Simulation summary

Task: estimate the r²SCAN+rVV10 result for Y6Bi5Sb (C2/m).
Answer: plasma energy 2.18 eV, Fermi-surface rms average of vF 6.96 ×10⁵ m/s, electrical resistivity times electron MFP 74.0 ×10⁻¹⁶ Ω m², smallest intraband plasma frequency 2.17 eV, ωp,max 2.19 eV and best-axis ρλ 72.7 ×10⁻¹⁶ Ω m²

Q: What does DFT (r2SCAN) give for hexagonal BaMgCu (P-62m)?
A: The plasma energy is 3.02 eV, the Fermi-surface rms average of vF is 3.64 ×10⁵ m/s, the electrical resistivity times electron MFP is 22.0 ×10⁻¹⁶ Ω m², the smallest intraband plasma frequency is 2.72 eV, the ωp,max is 3.54 eV and the best-axis ρλ is 16.8 ×10⁻¹⁶ Ω m².

Q: What does DFT (r2SCAN) give for trigonal Sr3Au6Ge2Si (P-3m1)?
A: The plasma energy is 3.58 eV, the Fermi-surface rms average of vF is 5.74 ×10⁵ m/s, the electrical resistivity times electron MFP is 24.1 ×10⁻¹⁶ Ω m², the smallest intraband plasma frequency is 3.15 eV, the ωp,max is 3.77 eV and the best-axis ρλ is 23.2 ×10⁻¹⁶ Ω m².

Task: estimate the DFT (r2SCAN) result for La2Rh4Sn3As (P-4m2).
Answer: plasma energy 3.54 eV, Fermi-surface rms average of vF 4.52 ×10⁵ m/s, electrical resistivity times electron MFP 18.5 ×10⁻¹⁶ Ω m², smallest intraband plasma frequency 2.35 eV, ωp,max 4.00 eV and best-axis ρλ 14.3 ×10⁻¹⁶ Ω m²

Task: estimate the DFT (r2SCAN) result for YFeAl2 (Cmcm).
Answer: plasma energy 3.43 eV, Fermi-surface rms average of vF 3.89 ×10⁵ m/s, electrical resistivity times electron MFP 18.1 ×10⁻¹⁶ Ω m², smallest intraband plasma frequency 3.01 eV, ωp,max 4.01 eV and best-axis ρλ 14.1 ×10⁻¹⁶ Ω m²

Q: What does DFT (r2SCAN) give for orthorhombic Ti6CrGa5 (Immm)?
A: The plasma energy is 2.20 eV, the Fermi-surface rms average of vF is 2.34 ×10⁵ m/s, the electrical resistivity times electron MFP is 26.1 ×10⁻¹⁶ Ω m², the smallest intraband plasma frequency is 1.85 eV, the ωp,max is 2.47 eV and the best-axis ρλ is 21.3 ×10⁻¹⁶ Ω m².

Q: What does r²SCAN+U give for monoclinic CoPdO4 (P2_1/c)?
A: The plasma energy is 1.93 eV, the Fermi-surface rms average of vF is 1.68 ×10⁵ m/s, the electrical resistivity times electron MFP is 23.4 ×10⁻¹⁶ Ω m², the smallest intraband plasma frequency is 1.60 eV, the ωp,max is 2.27 eV and the best-axis ρλ is 18.5 ×10⁻¹⁶ Ω m².

Q: What does DFT (r2SCAN) give for monoclinic Ag4In5 (C2/m)?
A: The plasma energy is 6.46 eV, the Fermi-surface rms average of vF is 10.4 ×10⁵ m/s, the electrical resistivity times electron MFP is 13.1 ×10⁻¹⁶ Ω m², the smallest intraband plasma frequency is 5.89 eV, the ωp,max is 7.15 eV and the best-axis ρλ is 10.8 ×10⁻¹⁶ Ω m².

Task: estimate the DFT (r2SCAN) result for tetragonal BaNiSi3 (I4mm).
Answer: plasma energy 4.48 eV, Fermi-surface rms average of vF 6.23 ×10⁵ m/s, electrical resistivity times electron MFP 16.0 ×10⁻¹⁶ Ω m², smallest intraband plasma frequency 3.28 eV, ωp,max 4.98 eV and best-axis ρλ 13.3 ×10⁻¹⁶ Ω m²

Q: What does DFT (r2SCAN) give for tetragonal CaCrIn5 (P4/mmm)?
A: The plasma energy is 4.94 eV, the Fermi-surface rms average of vF is 7.75 ×10⁵ m/s, the electrical resistivity times electron MFP is 17.0 ×10⁻¹⁶ Ω m², the smallest intraband plasma frequency is 4.70 eV, the ωp,max is 5.39 eV and the best-axis ρλ is 14.8 ×10⁻¹⁶ Ω m².

Task: estimate the DFT (r2SCAN) result for tetragonal CuAg4Ga4 (I4/mmm).
Answer: plasma energy 7.07 eV, Fermi-surface rms average of vF 10.6 ×10⁵ m/s, electrical resistivity times electron MFP 10.9 ×10⁻¹⁶ Ω m², smallest intraband plasma frequency 6.39 eV, ωp,max 8.27 eV and best-axis ρλ 8.37 ×10⁻¹⁶ Ω m²

Task: estimate the DFT (r2SCAN) result for Mg2Cu7Al12 (P-6).
Answer: plasma energy 4.71 eV, Fermi-surface rms average of vF 7.20 ×10⁵ m/s, electrical resistivity times electron MFP 17.7 ×10⁻¹⁶ Ω m², smallest intraband plasma frequency 3.67 eV, ωp,max 6.30 eV and best-axis ρλ 10.6 ×10⁻¹⁶ Ω m²

Task: estimate the DFT (r2SCAN) result for orthorhombic V3Rh2Ir3 (Immm).
Answer: plasma energy 4.74 eV, Fermi-surface rms average of vF 3.90 ×10⁵ m/s, electrical resistivity times electron MFP 9.72 ×10⁻¹⁶ Ω m², smallest intraband plasma frequency 4.13 eV, ωp,max 5.24 eV and best-axis ρλ 8.10 ×10⁻¹⁶ Ω m²

Task: estimate the DFT (r2SCAN) result for B2 ZrCo (Pm-3m).
Answer: plasma energy 5.11 eV, Fermi-surface rms average of vF 5.64 ×10⁵ m/s, electrical resistivity times electron MFP 10.9 ×10⁻¹⁶ Ω m² and degree of transport spin polarisation 44 %

Q: What does DFT (r2SCAN) give for tetragonal Sr2Mn3As2O2 (I4/mmm)?
A: The plasma energy is 1.51 eV, the Fermi-surface rms average of vF is 2.31 ×10⁵ m/s, the electrical resistivity times electron MFP is 66.7 ×10⁻¹⁶ Ω m², the smallest intraband plasma frequency is 0.21 eV, the ωp,max is 1.84 eV and the best-axis ρλ is 45.2 ×10⁻¹⁶ Ω m².

Task: estimate the DFT (r2SCAN) result for orthorhombic Sc6Fe2Zn (Immm).
Answer: plasma energy 1.65 eV, Fermi-surface rms average of vF 1.55 ×10⁵ m/s, electrical resistivity times electron MFP 30.8 ×10⁻¹⁶ Ω m², smallest intraband plasma frequency 1.37 eV, ωp,max 2.07 eV and best-axis ρλ 19.7 ×10⁻¹⁶ Ω m²

Task: estimate the DFT (r2SCAN) result for hexagonal Mg14BiSb (P-6m2).
Answer: plasma energy 4.78 eV, Fermi-surface rms average of vF 7.41 ×10⁵ m/s, electrical resistivity times electron MFP 16.9 ×10⁻¹⁶ Ω m², smallest intraband plasma frequency 4.15 eV, ωp,max 5.83 eV and best-axis ρλ 12.2 ×10⁻¹⁶ Ω m²

Task: estimate the DFT (r2SCAN) result for rhombohedral Sr3PaO6 (R-3).
Answer: plasma energy 0.56 eV, Fermi-surface rms average of vF 0.64 ×10⁵ m/s, electrical resistivity times electron MFP 103 ×10⁻¹⁶ Ω m², smallest intraband plasma frequency 0.53 eV, ωp,max 0.58 eV and best-axis ρλ 99.8 ×10⁻¹⁶ Ω m²

Q: What does DFT (r2SCAN) give for monoclinic CrFe3As4 (Pm)?
A: The plasma energy is 2.00 eV, the Fermi-surface rms average of vF is 2.12 ×10⁵ m/s, the electrical resistivity times electron MFP is 28.4 ×10⁻¹⁶ Ω m², the smallest intraband plasma frequency is 1.60 eV, the ωp,max is 2.43 eV and the best-axis ρλ is 19.6 ×10⁻¹⁶ Ω m².

Task: estimate the DFT (r2SCAN) result for monoclinic Sr5Ru2N6 (C2/c).
Answer: plasma energy 0.98 eV, Fermi-surface rms average of vF 1.28 ×10⁵ m/s, electrical resistivity times electron MFP 69.4 ×10⁻¹⁶ Ω m², smallest intraband plasma frequency 0.88 eV, ωp,max 1.11 eV and best-axis ρλ 53.5 ×10⁻¹⁶ Ω m²

Task: estimate the DFT (r2SCAN) result for Ti10Ge3As3 (P-62m).
Answer: plasma energy 2.39 eV, Fermi-surface rms average of vF 2.32 ×10⁵ m/s, electrical resistivity times electron MFP 21.8 ×10⁻¹⁶ Ω m², smallest intraband plasma frequency 1.65 eV, ωp,max 3.42 eV and best-axis ρλ 11.8 ×10⁻¹⁶ Ω m²

Q: What does DFT (r2SCAN) give for monoclinic PtAg6Au5 (C2/m)?
A: The plasma energy is 7.03 eV, the Fermi-surface rms average of vF is 11.2 ×10⁵ m/s, the electrical resistivity times electron MFP is 11.5 ×10⁻¹⁶ Ω m², the smallest intraband plasma frequency is 6.61 eV, the ωp,max is 7.70 eV and the best-axis ρλ is 9.77 ×10⁻¹⁶ Ω m².

Task: estimate the DFT (r2SCAN) result for Ti3BiN (Cmcm).
Answer: plasma energy 3.12 eV, Fermi-surface rms average of vF 2.83 ×10⁵ m/s, electrical resistivity times electron MFP 15.4 ×10⁻¹⁶ Ω m², smallest intraband plasma frequency 2.26 eV, ωp,max 4.19 eV and best-axis ρλ 8.67 ×10⁻¹⁶ Ω m²

Q: What does DFT (r2SCAN) give for monoclinic ZrTi2NiPd3As4 (Pm)?
A: The plasma energy is 0.78 eV, the Fermi-surface rms average of vF is 1.60 ×10⁵ m/s, the electrical resistivity times electron MFP is 141 ×10⁻¹⁶ Ω m², the smallest intraband plasma frequency is 0.51 eV, the ωp,max is 0.99 eV and the best-axis ρλ is 86.7 ×10⁻¹⁶ Ω m².

Task: estimate the r²SCAN+rVV10 result for orthorhombic SrZnSb2 (Pnma).
Answer: plasma energy 0.75 eV, Fermi-surface rms average of vF 3.41 ×10⁵ m/s, electrical resistivity times electron MFP 347 ×10⁻¹⁶ Ω m², smallest intraband plasma frequency 0.60 eV, ωp,max 0.88 eV and best-axis ρλ 308 ×10⁻¹⁶ Ω m²

Task: estimate the DFT (r2SCAN) result for tetragonal Sr2MgAu4Ga3 (P-4m2).
Answer: plasma energy 4.73 eV, Fermi-surface rms average of vF 5.89 ×10⁵ m/s, electrical resistivity times electron MFP 14.1 ×10⁻¹⁶ Ω m², smallest intraband plasma frequency 3.86 eV, ωp,max 5.11 eV and best-axis ρλ 11.8 ×10⁻¹⁶ Ω m²

Task: estimate the DFT (r2SCAN) result for hexagonal Mn4ZnSnC2 (P-6m2).
Answer: plasma energy 3.04 eV, Fermi-surface rms average of vF 3.45 ×10⁵ m/s, electrical resistivity times electron MFP 22.0 ×10⁻¹⁶ Ω m², smallest intraband plasma frequency 1.06 eV, ωp,max 3.64 eV and best-axis ρλ 15.7 ×10⁻¹⁶ Ω m²

Q: What does DFT (r2SCAN) give for Mg6AuAl2 (P-62m)?
A: The plasma energy is 5.31 eV, the Fermi-surface rms average of vF is 7.45 ×10⁵ m/s, the electrical resistivity times electron MFP is 14.1 ×10⁻¹⁶ Ω m², the smallest intraband plasma frequency is 4.82 eV, the ωp,max is 6.17 eV and the best-axis ρλ is 11.5 ×10⁻¹⁶ Ω m².

Task: estimate the DFT (r2SCAN) result for C15 NbCr2 (Fd-3m).
Answer: plasma energy 3.97 eV, Fermi-surface rms average of vF 2.82 ×10⁵ m/s and electrical resistivity times electron MFP 9.97 ×10⁻¹⁶ Ω m²

Task: estimate the DFT (r2SCAN) result for hexagonal Sc3NiIr2Al3 (P-62m).
Answer: plasma energy 4.13 eV, Fermi-surface rms average of vF 4.40 ×10⁵ m/s, electrical resistivity times electron MFP 13.7 ×10⁻¹⁶ Ω m², smallest intraband plasma frequency 2.67 eV, ωp,max 6.07 eV and best-axis ρλ 6.40 ×10⁻¹⁶ Ω m²

Task: estimate the DFT (r2SCAN) result for cubic Y2C (Fd-3m).
Answer: plasma energy 2.15 eV, Fermi-surface rms average of vF 2.59 ×10⁵ m/s, electrical resistivity times electron MFP 29.0 ×10⁻¹⁶ Ω m² and degree of transport spin polarisation 9 %

Task: estimate the DFT (r2SCAN) result for orthorhombic Ti6Mn5Ru (Immm).
Answer: plasma energy 4.30 eV, Fermi-surface rms average of vF 3.55 ×10⁵ m/s, electrical resistivity times electron MFP 10.5 ×10⁻¹⁶ Ω m², smallest intraband plasma frequency 4.00 eV, ωp,max 4.79 eV and best-axis ρλ 8.18 ×10⁻¹⁶ Ω m²